Task: estimate the PBEsol result for Al2Ru3Si (P4/mmm) (in the unit cell of Co3Al2Si).
Answer: lowest optical phonon at the zone centre (negative if imaginary) 155.6 cm⁻¹

Task: estimate the rMS-RPBEl result for TiMo3CN3 (Pm-3m) (on the lattice of TiNb3CN3).
Answer: density of states within about 0.2 eV of the Fermi level 0.626 states/eV per atom

Task: estimate the r2SCAN+rVV10 result for C18H10FeN6Pd (Pnnm).
Answer: electron mass (along b) 1.5 m_e, electron mass (along c) 3.8 m_e and electron mass (along a) 4.7 m_e

Task: estimate the r2SCAN result for Ti3Cu2 (I4/mmm) (at 2 GPa).
Answer: lattice constant a 3.065 Å, lattice constant c 15.46 Å, density 6.192 g/cm³, mean distance to the nearest neighbour 2.610 Å, shortest distance from Cu to its first shell of neighbours 2.517 Å and longest distance from Cu to its first shell of neighbours 3.223 Å

Task: estimate the r2SCAN+rVV10 result for SrLa2Te4 (I-42d) (at 300 K).
Answer: median free path (heat carriers) 11 nm, median speed (heat carriers) 1.7 km/s and median lifetime (heat carriers) 6.5 ps

Task: estimate the r2SCAN result for Co12Ti2P7 (P-6).
Answer: computed band gap 0.00 eV

Task: estimate the r2SCAN result for Cu2Ca4BaN4 (P4/ncc) (at 600 kelvin).
Answer: cubic forces at classical thermal displacements percent of harmonic 27, four phonon percent of heat carrying phonons scattering 10 and tunnelling percent of conductivity 23

Q: What does r2SCAN give for the (100) surface of Rb2NaBiF6 (Fm-3m)?
A: The surface energy is 0.26 J/m2.

Task: estimate the r2SCAN result for the (100) facet of TTCP (tetracalcium phosphate) (outermost layer Ca, subsurface CaO, 2 O and O).
Answer: surface energy 0.91 J/m2

Task: estimate the r2SCAN+rVV10 with HSE06 band edges result for a carbon atom occupying an antimony lattice site (CSb) in Ga4GeSb2Te (I-42m).
Answer: transition level above valence band (0/-1) 0.01 eV and transition level below conduction band (0/-1) 0.90 eV

Task: estimate the r2SCAN result for a titanium atom occupying a lutetium lattice site (TiLu) (8-fold site) in Sn3Lu5 (P63/mcm) (10% Ti doping) (remark: doubtful).
Answer: net spin moment of the cell 2.486 μB and largest spin moment on one atom 1.246 μB

Q: What does PBEsol give for ZrMoO5 (C2/c) (remark: doubtful: it relaxed to a cell whose proportions differ from the given one's by over 8%)?
A: The shear modulus (Hill average) is 20.75 GPa, the Young's modulus (Hill average) is 52.28 GPa and the Poisson's ratio (Hill average) is 0.260.

Task: estimate the r2SCAN result for Sn3Ni2Y (I4/mmm).
Answer: volume 20.5 Å³/atom

Q: What does HSE06 with spin–orbit coupling give for electrons as charge carriers in Lu4Sr3O9 (R3)?
A: The Seebeck coefficient at 900 K (doping 1e+18 per cm³) is -525 μV/K, the Seebeck coefficient at 900 K (doping 1e+19 per cm³) is -328 μV/K and the Seebeck coefficient at 900 K (doping 1e+20 per cm³) is -148 μV/K.

Q: What does r2SCAN+rVV10 give for the NbB (001)/Y2SiO5 (20-1) interface?
A: The shortest distance across is 2.01 Å and the interface dipole is 0.755 eV.

Task: estimate the HSE06 result for an oxygen vacancy (VO) in Ba(OH)I (barium hydroxide iodide) (Pnma).
Answer: transition level above valence band (+2/0) 1.53 eV and transition level below conduction band (+2/0) 3.75 eV

Q: What does r2SCAN+U give for Ce2NaKBr8 (P2/m)?
A: The field gradient Vzz (K) is 1.08 ×10²¹ V/m², the field gradient's asymmetry (K) is 0.57, the quadrupole coupling size (K) is 1.58 MHz, the highest NQR line (K) is 0.831 MHz, the field gradient Vzz (Na) is 0.75 ×10²¹ V/m² and the field gradient's asymmetry (Na) is 0.26.

Q: What does r2SCAN give for SrNbO2N (strontium niobium oxynitride) (Ima2)?
A: The energy above hull is 10 meV/atom, the cohesive energy is 6.28 eV/atom and the density is 5.71 g/cm³.

Task: estimate the r2SCAN result for Ba5Cu2Ga (I4/mcm).
Answer: field gradient Vzz (Cu) 2.19 ×10²¹ V/m², field gradient's asymmetry (Cu) 0.80, quadrupole coupling size (Cu) 11.6 MHz and highest NQR line (Cu) 6.40 MHz

Q: What does r2SCAN give for Sc3GeSe2 (Immm)?
A: The resistivity at 300 K (a) is 21 μΩ cm, the resistivity at 300 K (b) is 18 μΩ cm and the resistivity at 300 K (c) is 20 μΩ cm.

Q: What does r2SCAN give for Au4BaNa2 (I4/mmm)?
A: The volume is 23.0 Å³/atom.

Q: What does r2SCAN+rVV10 give for C18H30CoN8O10 (P-1)?
A: The bulk modulus is 19 GPa.

Q: What does r2SCAN give for RhLaCa2 (Cmcm)?
A: The resistivity at 300 K is 63.0 μΩ cm.

Q: What does r2SCAN give for MoWO6 (R3m)?
A: The largest electrons' part of the Pockels coefficient is 6.69 pm/V.

Q: What does r2SCAN give for Ti4GaC2Bi (P-6m2)?
A: The formation energy is -0.70 eV/atom.

Task: estimate the r2SCAN result for ZnCuRuSc (Pmmm).
Answer: colour CIELAB (L*) 80, colour CIELAB (a*) 1, colour CIELAB (b*) 3 and colour CIELAB (C*) 3

Task: estimate the r2SCAN result for AlPO3Se (P1).
Answer: static dielectric constant 4.9

Q: What does r2SCAN+U give for CoV2O10P2 (P21/c)?
A: The electrons per atom (filled shells, Co 3d) is 7.1, the band centre from the valence band top (filled shells, Co 3d) is -3.16 eV, the electrons per atom (filled shells, V 3d) is 3.0, the band centre from the valence band top (filled shells, V 3d) is -3.49 eV, the electrons per atom (filled shells, P 3p) is 1.0 and the band centre from the valence band top (filled shells, P 3p) is -6.42 eV.

Task: estimate the r2SCAN result for GaIn5Rh6 (Cmmm).
Answer: mean Bader charge (Rh) -0.68 e, mean Bader charge (In) 0.70 e and mean Bader charge (Ga) 0.57 e

Task: estimate the HSE06 result for Mo2SiGe3 (Amm2).
Answer: formation energy -0.25 eV/atom

Task: estimate the SevenNet-0 (machine-learned potential) result for a scandium atom occupying an yttrium lattice site (ScY) in PtYP (P-6m2) (site fraction 1/12).
Answer: substitution energy 0.38 eV

Q: What does r2SCAN+rVV10 with HSE06 band edges give for a native aluminum interstitial (Al_i) in CuAlBr4 (copper(I) tetrabromoaluminate) (P-42c) (remark: further charges may be stable)?
A: The transition level above valence band (+3/+1) is 0.70 eV, the transition level below conduction band (+3/+1) is 3.29 eV, the transition level above valence band (+1/0) is 2.49 eV, the transition level below conduction band (+1/0) is 1.50 eV, the transition level above valence band (0/-1) is 3.30 eV and the transition level below conduction band (0/-1) is 0.69 eV.